MoMnIrSi (space group F-43m), (110) surface, 6.3 Å film; vdW-DF (remark: doubtful: it includes the strain energy of another functional's geometry); γ_surf 2.1 J/m²
Sr₂InSn₆ (space group Immm); DFT (r2SCAN); Sn 5p orbital occupancy per atom 2.8; occupied Sn 5p band center relative to the Fermi level -2.58 eV
LaCoNi2 (space group R-3m); DFT (r2SCAN); CIE L* 80; colour parameter a* 1; colour coordinate b* 1; C* 1
CaLaSeS (space group R3m); r2SCAN+rVV10; shear modulus 39.7 GPa; Young's modulus 99.8 GPa; Poisson's coefficient ν 0.26; mass density 4.74 g/cm^3; incompressibility K 68.1 GPa; AU 1.3
Rb₂HfBr₂F₄ (space group I4/mmm); hybrid DFT (HSE06); calculated minimum vertical gap between the valence and conduction bands 6.73 eV; calculated SOC-corrected band gap 6.61 eV; calculated SOC-corrected minimum direct gap 6.61 eV
MnAl₃ (space group Pm-3m), at 12 GPa; hybrid DFT (HSE06) (remark: doubtful; without LO-TO splitting); highest-frequency Γ mode without LO–TO splitting 387 cm-1
Mg₆ZnFeO₈ (space group P4/mmm); DFT (r2SCAN); average spin moment ms per Fe site including the moments it induces 3.9 μ_B
Ge/ZnCdS (Zn fraction 0.375) heterojunction, strained to GaAs (110); HSE06 + spin-orbit coupling; hole barrier from Ge into Zn₀.₃₇₅Cd₀.₆₂₅S 2.009 eV; calculated Eg(Ge) 0.711 eV; calculated Eg(Zn₀.₃₇₅Cd₀.₆₂₅S) 2.442 eV
CaAl2TeO6 (space group C2/c); DFT (r2SCAN); O 2p orbital occupancy per atom 5.2; VBM-referenced center of mass of the occupied O 2p partial DOS -2.62 eV
CuMn₇(PO₄)₁₂ (space group P1); r2SCAN+U; Cu local moment 0.38 μ_B
davidlloydite (Zn₃(AsO₄)₂·4H₂O); DFT (r2SCAN); rms displacement u_rms of Zn along [100] at T = 298 K 0.102 Å; u_rms(Zn) along b at 298 K 0.100 Å; rms thermal displacement of Zn atoms parallel to c at 298 K 0.103 Å; rms displacement u_rms of H along [100] at T = 298 K 0.167 Å; u_rms(H) along b at 298 K 0.186 Å; rms thermal displacement of H atoms parallel to c at 298 K 0.166 Å
Y₂NiAu₃Ga₄ (space group P-4m2); DFT (r2SCAN); Y 4d orbital occupancy per atom 2.0; occupied Y 4d band center relative to the Fermi level -2.50 eV; Ni 3d orbital occupancy per atom 8.9; occupied Ni 3d band center relative to the Fermi level -1.62 eV; Au 5d orbital occupancy per atom 9.5; occupied Au 5d band center relative to the Fermi level -5.55 eV